At the r2SCAN + SOC level, holes in the valence band of MgAg₂SiSe₄ (I-42m, #121) shows a Seebeck coefficient at 300 K and a carrier concentration of 1e+18 cm⁻³ of 616 uV/K, a Seebeck coefficient at 300 K and a carrier concentration of 1e+19 cm⁻³ of 419 uV/K, a Seebeck coefficient at 300 K and a carrier concentration of 1e+20 cm⁻³ of 228 uV/K and a Seebeck coefficient at 300 K and a carrier concentration of 1e+21 cm⁻³ of 75 uV/K.

At the HSE06 + SOC level, holes in the valence band of AlLi₃N₂ (Ia-3, #206) shows a Seebeck coefficient at 300 K and a carrier concentration of 1e+18 cm⁻³ of 743 uV/K, a Seebeck coefficient at 300 K and a carrier concentration of 1e+19 cm⁻³ of 545 uV/K, a Seebeck coefficient at 300 K and a carrier concentration of 1e+20 cm⁻³ of 347 uV/K and a Seebeck coefficient at 300 K and a carrier concentration of 1e+21 cm⁻³ of 153 uV/K.

According to r2SCAN + SOC, holes in Zn(NH3)2Se4 (P21) (remark: The undoped crystal's own electrons and holes change the coefficient by 10 μV/K or more up to 10¹⁸ per cm³ at 900 K, and the second set's often at heavier doping and lower temperature too. Those values hang on the gap, and on giving electrons and holes the same relaxation time. r2SCAN usually makes a gap too narrow. HSE06 gives these bands a gap of 1.80 eV) has a Seebeck coefficient at 300 K and a carrier concentration of 1e+18 cm⁻³ of 613 uV/K, a Seebeck coefficient at 300 K and a carrier concentration of 1e+19 cm⁻³ of 416 uV/K, a Seebeck coefficient at 300 K and a carrier concentration of 1e+20 cm⁻³ of 231 uV/K and a Seebeck coefficient at 300 K and a carrier concentration of 1e+21 cm⁻³ of 88 uV/K.

At the r2SCAN + SOC level, CB electrons in CuAsS₂ (Pnma, #62) (remark: The undoped crystal's own electrons and holes change the coefficient by 10 μV/K or more up to 10¹⁹ per cm³ at 600 K and up to 10²⁰ at 900 K, and the second set's often at heavier doping and lower temperature too. Those values hang on the gap, and on giving electrons and holes the same relaxation time. r2SCAN usually makes a gap too narrow) shows a Seebeck coefficient at 300 K and a carrier concentration of 1e+18 cm⁻³ of -598 uV/K, a Seebeck coefficient at 300 K and a carrier concentration of 1e+19 cm⁻³ of -400 uV/K, a Seebeck coefficient at 300 K and a carrier concentration of 1e+20 cm⁻³ of -206 uV/K and a Seebeck coefficient at 300 K and a carrier concentration of 1e+21 cm⁻³ of -31 uV/K.

According to r2SCAN + SOC, holes in CdSbP (C2) (remark: The undoped crystal's own electrons and holes change the coefficient by 10 μV/K or more up to 10¹⁸ per cm³ at 600 K and up to 10¹⁹ at 900 K, and the second set's often at heavier doping and lower temperature too. Those values hang on the gap, and on giving electrons and holes the same relaxation time. r2SCAN usually makes a gap too narrow. HSE06 gives these bands a gap of 0.69 eV) has a Seebeck coefficient at 300 K and a carrier concentration of 1e+18 cm⁻³ of 446 uV/K, a Seebeck coefficient at 300 K and a carrier concentration of 1e+19 cm⁻³ of 257 uV/K, a Seebeck coefficient at 300 K and a carrier concentration of 1e+20 cm⁻³ of 113 uV/K and a Seebeck coefficient at 300 K and a carrier concentration of 1e+21 cm⁻³ of 36 uV/K.

At the r2SCAN + SOC level, holes in SnGe3Te4 (Pmn21) (remark: The undoped crystal's own electrons and holes change the coefficient by 10 μV/K or more up to 10¹⁸ per cm³ at 600 K and up to 10¹⁹ at 900 K, and the second set's often at heavier doping and lower temperature too. Those values hang on the gap, and on giving electrons and holes the same relaxation time. r2SCAN usually makes a gap too narrow. HSE06 gives these bands a gap of 0.64 eV) shows a Seebeck coefficient at 300 K and a carrier concentration of 1e+18 cm⁻³ of 455 uV/K, a Seebeck coefficient at 300 K and a carrier concentration of 1e+19 cm⁻³ of 265 uV/K, a Seebeck coefficient at 300 K and a carrier concentration of 1e+20 cm⁻³ of 118 uV/K and a Seebeck coefficient at 300 K and a carrier concentration of 1e+21 cm⁻³ of 45 uV/K.

According to HSE06 + SOC, CB electrons in Zr₂HfN₄ (Cmcm, #63) has a Seebeck coefficient at 300 K and a carrier concentration of 1e+18 cm⁻³ of -452 uV/K, a Seebeck coefficient at 300 K and a carrier concentration of 1e+19 cm⁻³ of -259 uV/K, a Seebeck coefficient at 300 K and a carrier concentration of 1e+20 cm⁻³ of -98 uV/K and a Seebeck coefficient at 300 K and a carrier concentration of 1e+21 cm⁻³ of -22 uV/K.

According to r2SCAN + SOC, CB electrons in BeCd₃S₄ (I-42m, #121) has a Seebeck coefficient at 300 K and a carrier concentration of 1e+18 cm⁻³ of -293 uV/K, a Seebeck coefficient at 300 K and a carrier concentration of 1e+19 cm⁻³ of -121 uV/K and a Seebeck coefficient at 300 K and a carrier concentration of 1e+20 cm⁻³ of -32 uV/K.

According to r2SCAN + SOC, CB electrons in Mg₂BaGe₂ (I4/mmm, #139) (remark: The undoped crystal's own electrons and holes change the coefficient by 10 μV/K or more up to 10²¹ per cm³ at 300 K, up to 10²¹ at 600 K and up to 10²¹ at 900 K, and the second set's often at heavier doping and lower temperature too. Those values hang on the overlap, and on giving electrons and holes the same relaxation time. r2SCAN can close a real gap. HSE06 gives these bands no gap) has a Seebeck coefficient at 300 K and a carrier concentration of 1e+18 cm⁻³ of -1 uV/K, a Seebeck coefficient at 300 K and a carrier concentration of 1e+19 cm⁻³ of -2 uV/K, a Seebeck coefficient at 300 K and a carrier concentration of 1e+20 cm⁻³ of -4 uV/K and a Seebeck coefficient at 300 K and a carrier concentration of 1e+21 cm⁻³ of -35 uV/K.

According to r2SCAN + SOC, holes in the valence band of SnHgAg₂Te₂Se₂ (C2, #5) (remark: The undoped crystal's own electrons and holes change the coefficient by 10 μV/K or more up to 10¹⁹ per cm³ at 300 K, up to 10¹⁹ at 600 K and up to 10²⁰ at 900 K, and the second set's often at heavier doping and lower temperature too. Those values, of which some even have their sign reversed, hang on the gap, and on giving electrons and holes the same relaxation time. r2SCAN usually makes a gap too narrow. HSE06 gives these bands a gap of 0.32 eV) has a Seebeck coefficient at 300 K and a carrier concentration of 1e+18 cm⁻³ of -12 uV/K, a Seebeck coefficient at 300 K and a carrier concentration of 1e+19 cm⁻³ of 226 uV/K, a Seebeck coefficient at 300 K and a carrier concentration of 1e+20 cm⁻³ of 124 uV/K and a Seebeck coefficient at 300 K and a carrier concentration of 1e+21 cm⁻³ of 50 uV/K.

According to r2SCAN + SOC, holes in YCu3S3 (P-31m) has a Seebeck coefficient at 300 K and a carrier concentration of 1e+18 cm⁻³ of 519 uV/K, a Seebeck coefficient at 300 K and a carrier concentration of 1e+19 cm⁻³ of 323 uV/K, a Seebeck coefficient at 300 K and a carrier concentration of 1e+20 cm⁻³ of 145 uV/K and a Seebeck coefficient at 300 K and a carrier concentration of 1e+21 cm⁻³ of 71 uV/K.

According to r2SCAN + SOC, CB electrons in Sc₂Ba₂O₅ (Pbam, #55) has a Seebeck coefficient at 300 K and a carrier concentration of 1e+18 cm⁻³ of -512 uV/K, a Seebeck coefficient at 300 K and a carrier concentration of 1e+19 cm⁻³ of -316 uV/K, a Seebeck coefficient at 300 K and a carrier concentration of 1e+20 cm⁻³ of -143 uV/K and a Seebeck coefficient at 300 K and a carrier concentration of 1e+21 cm⁻³ of -47 uV/K.

According to r2SCAN + SOC, holes in the valence band of V₂Ba₃S₈ (R-3m, #166) has a Seebeck coefficient at 300 K and a carrier concentration of 1e+18 cm⁻³ of 528 uV/K, a Seebeck coefficient at 300 K and a carrier concentration of 1e+19 cm⁻³ of 331 uV/K, a Seebeck coefficient at 300 K and a carrier concentration of 1e+20 cm⁻³ of 151 uV/K and a Seebeck coefficient at 300 K and a carrier concentration of 1e+21 cm⁻³ of 82 uV/K.

According to r2SCAN + SOC, CB electrons in Cu₉SbAs₂S₁₂ (I-42m, #121) (remark: The undoped crystal's own electrons and holes change the coefficient by 10 μV/K or more up to 10²⁰ per cm³ at 300 K, up to 10²⁰ at 600 K and up to 10²¹ at 900 K, and the second set's often at heavier doping and lower temperature too. Those values, of which some even have their sign reversed, hang on the overlap, and on giving electrons and holes the same relaxation time. r2SCAN can close a real gap. HSE06 gives these bands a gap of 0.62 eV) has a Seebeck coefficient at 300 K and a carrier concentration of 1e+18 cm⁻³ of 34 uV/K, a Seebeck coefficient at 300 K and a carrier concentration of 1e+19 cm⁻³ of 27 uV/K, a Seebeck coefficient at 300 K and a carrier concentration of 1e+20 cm⁻³ of -41 uV/K and a Seebeck coefficient at 300 K and a carrier concentration of 1e+21 cm⁻³ of -33 uV/K.

According to r2SCAN + SOC, holes in the valence band of ScAuBaSe₃ (P2₁/m, #11) (remark: The undoped crystal's own electrons and holes change the coefficient by 10 μV/K or more up to 10¹⁹ per cm³ at 600 K and up to 10²⁰ at 900 K, and the second set's often at heavier doping and lower temperature too. Those values, of which some even have their sign reversed, hang on the gap, and on giving electrons and holes the same relaxation time. r2SCAN usually makes a gap too narrow. HSE06 gives these bands a gap of 0.87 eV) has a Seebeck coefficient at 300 K and a carrier concentration of 1e+18 cm⁻³ of 446 uV/K, a Seebeck coefficient at 300 K and a carrier concentration of 1e+19 cm⁻³ of 255 uV/K, a Seebeck coefficient at 300 K and a carrier concentration of 1e+20 cm⁻³ of 103 uV/K and a Seebeck coefficient at 300 K and a carrier concentration of 1e+21 cm⁻³ of 16 uV/K.

At the HSE06 + SOC level, CB electrons in TaBaF₇ (P2₁/m, #11) (remark: The electrons are so heavy that they may hop rather than move in bands, which the calculation assumes) shows a Seebeck coefficient at 300 K and a carrier concentration of 1e+18 cm⁻³ of -770 uV/K, a Seebeck coefficient at 300 K and a carrier concentration of 1e+19 cm⁻³ of -572 uV/K, a Seebeck coefficient at 300 K and a carrier concentration of 1e+20 cm⁻³ of -373 uV/K and a Seebeck coefficient at 300 K and a carrier concentration of 1e+21 cm⁻³ of -174 uV/K.

According to HSE06 + SOC, holes in La6MoO12 (R-3) (remark: The holes are so heavy that they may hop rather than move in bands, which the calculation assumes) has a Seebeck coefficient at 300 K and a carrier concentration of 1e+18 cm⁻³ of 785 uV/K, a Seebeck coefficient at 300 K and a carrier concentration of 1e+19 cm⁻³ of 587 uV/K, a Seebeck coefficient at 300 K and a carrier concentration of 1e+20 cm⁻³ of 388 uV/K and a Seebeck coefficient at 300 K and a carrier concentration of 1e+21 cm⁻³ of 192 uV/K.

At the HSE06 + SOC level, CB electrons in La₃ONSe₂ (C2/m, #12) shows a Seebeck coefficient at 300 K and a carrier concentration of 1e+18 cm⁻³ of -494 uV/K, a Seebeck coefficient at 300 K and a carrier concentration of 1e+19 cm⁻³ of -299 uV/K, a Seebeck coefficient at 300 K and a carrier concentration of 1e+20 cm⁻³ of -129 uV/K and a Seebeck coefficient at 300 K and a carrier concentration of 1e+21 cm⁻³ of -56 uV/K.

According to HSE06 + SOC, CB electrons in CaBa₂B₆O₁₂ (R-3c, #167) has a Seebeck coefficient at 300 K and a carrier concentration of 1e+18 cm⁻³ of -420 uV/K, a Seebeck coefficient at 300 K and a carrier concentration of 1e+19 cm⁻³ of -228 uV/K and a Seebeck coefficient at 300 K and a carrier concentration of 1e+20 cm⁻³ of -77 uV/K.

At the HSE06 + SOC level, CB electrons in CuCaSF (P4/nmm, #129) shows a Seebeck coefficient at 300 K and a carrier concentration of 1e+18 cm⁻³ of -366 uV/K, a Seebeck coefficient at 300 K and a carrier concentration of 1e+19 cm⁻³ of -180 uV/K and a Seebeck coefficient at 300 K and a carrier concentration of 1e+20 cm⁻³ of -53 uV/K.

According to HSE06 + SOC, electrons in Sr2VN3 (Cmce) has a Seebeck coefficient at 300 K and a carrier concentration of 1e+18 cm⁻³ of -497 uV/K, a Seebeck coefficient at 300 K and a carrier concentration of 1e+19 cm⁻³ of -301 uV/K, a Seebeck coefficient at 300 K and a carrier concentration of 1e+20 cm⁻³ of -129 uV/K and a Seebeck coefficient at 300 K and a carrier concentration of 1e+21 cm⁻³ of -35 uV/K.

According to HSE06, CB electrons in rock salt BiTm has a Seebeck coefficient at 300 K and a carrier concentration of 1e+18 cm⁻³ of -5 uV/K, a Seebeck coefficient at 300 K and a carrier concentration of 1e+19 cm⁻³ of -6 uV/K, a Seebeck coefficient at 300 K and a carrier concentration of 1e+20 cm⁻³ of -6 uV/K and a Seebeck coefficient at 300 K and a carrier concentration of 1e+21 cm⁻³ of -9 uV/K.

At the r2SCAN + SOC level, CB electrons in V₂ZrCaO₈ (I-4m2, #119) shows a Seebeck coefficient at 300 K and a carrier concentration of 1e+18 cm⁻³ of -492 uV/K, a Seebeck coefficient at 300 K and a carrier concentration of 1e+19 cm⁻³ of -296 uV/K, a Seebeck coefficient at 300 K and a carrier concentration of 1e+20 cm⁻³ of -122 uV/K and a Seebeck coefficient at 300 K and a carrier concentration of 1e+21 cm⁻³ of -32 uV/K.

At the r2SCAN + SOC level, electrons in InNbO4 (P2/c) shows a Seebeck coefficient at 300 K and a carrier concentration of 1e+18 cm⁻³ of -666 uV/K, a Seebeck coefficient at 300 K and a carrier concentration of 1e+19 cm⁻³ of -468 uV/K, a Seebeck coefficient at 300 K and a carrier concentration of 1e+20 cm⁻³ of -278 uV/K and a Seebeck coefficient at 300 K and a carrier concentration of 1e+21 cm⁻³ of -113 uV/K.